DFT results

| Compound | Symmetry | Case | Method | Remark | Result | experiment |
|---|---|---|---|---|---|---|
| Sc3ZrSn2 | P-4m2 | 119Sn Mössbauer spectrum | r2SCAN meta-GGA | - | isomer shift against CaSnO3 or SnO2 (Sn) 1.71 mm/s | - |
| chalcopyrite ZnSnP2 | I-42d | - | r2SCAN meta-GGA | signs depend on the cell's orientation | Pockels coefficient (r63) -2.54 pm/V; Pockels coefficient (r41) -2.46 pm/V | - |
| 87R-SiC | - | +0.8% (0001) biaxial strain | DFT (PBEsol) | - | energy relative to the unstrained cell 2.419 meV/atom; mean in-plane stress, positive in tension 4.617 GPa | - |
| amorphous Zr₂₀.₃Ti₁₃O₆₆.₇ | - | - | r²SCAN with HSE06's shift | a learned potential made the glass | calculated Tauc gap 4.299 eV; refractive index at 633 nm 2.279 | - |
| Si7C | Pmm2 | on the lattice of Ge7C | HSE06 hybrid DFT | - | lowest optical phonon at the zone centre (negative if imaginary) 153.4 cm⁻¹ | - |
| HgZn4Te5 | P3m1 | - | r2SCAN meta-GGA | - | formation energy -0.47 eV per atom | - |
| GaN | - | complex of substitutional magnesium on the gallium site and substitutional zinc on the gallium site | r2SCAN meta-GGA | - | binding energy (positive if they attract) (Mg_Ga(-1) + Zn_Ga(0) → Mg_Ga–Zn_Ga(-1)) 0.02 eV; binding energy (positive if they attract) (Mg_Ga(-1) + Zn_Ga(-1) → Mg_Ga–Zn_Ga(-2)) -0.49 eV | - |
| LiSnF3 | R3m | - | PET-MAD-S 1.6 (machine-learned potential) | - | volume 13.3 Å³ per atom | - |
| Ce₂ONCl | P3m1 | - | r2SCAN meta-GGA | - | nearest neighbours (Ce–N) 2.27 Å; nearest neighbours (Ce–O) 2.34 Å; nearest neighbours (Ce–Cl) 3.19 Å | - |
| Bi₂Ti₄O₁₁ | C2/c | substitutional niobium on the titanium site, at (0.05, 0.25, 0.64), Wyckoff 8f | DD-RSH-CAM | further charges may be stable | transition level above valence band (+1/-1) 4.11 eV; transition level below conduction band (+1/-1) 0.34 eV | - |
| TbOCl | P4/nmm | - | r2SCAN meta-GGA | - | bulk modulus 85 GPa | - |
| Na₂Ni₃(PO₄)₂(OH)₂ | C2/m | - | HSE06 hybrid DFT | - | electronic permittivity 2.88; refractive index 1.70; birefringence 0.030; reflectance below the gap 0.067; electronic polarisability 17.8 Å³ per formula unit | - |
| triclinic Sn₂P₂O₇ | - | - | r2SCAN meta-GGA | - | mean phonon frequency (Sn) 120 cm-1; mean phonon frequency (P) 633 cm-1; mean phonon frequency (O) 493 cm-1 | - |
| PbFe₃(P₂O₇)₂ | P2₁/c | - | HSE06 hybrid DFT | - | calculated band gap 3.88 eV | - |
| Sr₂SeCl₂ | R-3m | - | r²SCAN+rVV10 shifted to the HSE06 gap | - | onset of direct absorption at 1 per μm 4.74 eV; calculated onset above band gap 0.30 eV; onset of direct absorption at 10 per μm 4.81 eV; direct absorption at 589 nm 0.00 per μm; efficiency of an ideal solar cell 0.5 μm thick by direct absorption 0.0 % | - |
| Ca₂PtP₂ | C2/m | - | r2SCAN meta-GGA | - | states at the Fermi level per eV per atom of its element (Ca 3d) 0.16; states at the Fermi level per eV per atom of its element (Pt 5d) 0.31; states at the Fermi level per eV per atom of its element (P 3p) 0.29 | - |
| NaLi₅O₆ | Cm | - | r²SCAN+D3(BJ) | - | mean electronic relative permittivity 2.627; long-wavelength refractive index (mean over directions) 1.621 | - |
| Ca₂PtGa₃ | Cm | - | r2SCAN meta-GGA | - | bulk modulus 67 GPa | - |
| amorphous TiO2 | - | interstitial Co, mean over sites | HSE06 hybrid DFT | this method missed its lab check; a learned potential made the glass | vertical level above valence band (charge +3 to +2) 2.49 eV; vertical level below conduction band (charge +3 to +2) 1.75 eV; vertical level above valence band (charge +2 to +3) 0.21 eV; vertical level below conduction band (charge +2 to +3) 4.03 eV | - |
| InGa₆N₄As₃ | R3m | -1% (0001) biaxial strain | r2SCAN meta-GGA | - | strain normal to the (0001) plane 0.538 % | - |
| ZrIrCuZn | I-4m2 | constrained to the ZrIrPtZn lattice | HSE06 hybrid DFT | - | calculated band gap 0.00 eV | - |
| YCoGeSi | Cmcm | - | DFT (PBEsol) | - | formation energy -0.84 eV per atom | - |
| BaMgAu₂Al₂ | P-3m1 | - | HSE06 hybrid DFT | - | lowest optical phonon at the zone centre (negative if imaginary) 58.90 cm⁻¹ | - |
| Sc₂AgZn₃ | Pmm2 | - | r2SCAN meta-GGA | metallic, and in good metals electrons carry most of the heat | bulk over shear modulus 1.91; longitudinal sound speed 4.87 km/s; transverse sound speed 2.71 km/s; mean sound speed 3.01 km/s; Debye temperature 344 K; minimum lattice thermal conductivity 0.84 W/(m K) | - |
| Hf₃Ir₂Zn | Cmmm | - | r2SCAN meta-GGA | - | states at Fermi level with spin-orbit coupling 0.61 per eV per atom; cohesive energy with spin-orbit coupling 6.13 eV/atom | - |
| La₂MgNiBi | P4/mmm | - | r²SCAN+rVV10 | - | unscreened plasma energy of free electrons 3.68 eV; least unscreened plasma energy over polarisations 2.34 eV; lowest plasmon 12.00 eV; sunlight absorbed by an opaque piece 50 %; daylight through a 10 nm film 23 %; width of hyperbolic range 0.00 eV | - |
| ordered Mg₀.₅Hg₀.₅Se | P-4m2 | substitutional lanthanum on the mercury site, in the growth limit that most favours this defect | r²SCAN+rVV10 with HSE06 band edges | - | formation energy with Fermi level at valence band top (charge +1) 0.27 eV; formation energy with Fermi level at valence band top (charge 0) 1.77 eV | - |
| RbH3As4O12 | P1 | - | r²SCAN shifted to the HSE06 gap | - | refractive index at 589 nm (at 37° from a) 1.68; refractive index at 589 nm (at 20° from c) 1.70; refractive index at 589 nm (at 44° from b) 1.71 | - |
| Nb₄ZnSnC₂ | P-6m2 | substitutional cadmium on the zinc site, 1-in-4 replacement | r2SCAN meta-GGA | - | lattice constant a 3.198 Å; lattice constant c 13.90 Å; mean distance from the doped site to its 12 nearest neighbours 3.070 Å; change in volume per atom 1.228 % | - |
| chalcopyrite CuAlTe₂ | - | substitutional lead on the aluminum site, 1-in-8 replacement | HSE06 hybrid DFT | - | calculated widest gap near the Fermi level 1.030 eV; calculated gap between filled and empty levels 0.000 eV | undoped CuAlTe2 (I-42d): band gap 2.06 eV (approximate) |
| Bi3MgZn2O8 | P-1 | - | r2SCAN meta-GGA | - | elastic constant (C11) 157 GPa; elastic constant (C12) 61.9 GPa; elastic constant (C13) 53.9 GPa; elastic constant (C22) 166 GPa; elastic constant (C23) 53.9 GPa; elastic constant (C33) 111 GPa | - |
| Ti2N2O | I4/mmm | - | PET-MAD-S 1.6 (machine-learned potential) | - | elastic constant C44 29.09 GPa; Poisson's ratio (Hill average) 0.371 | - |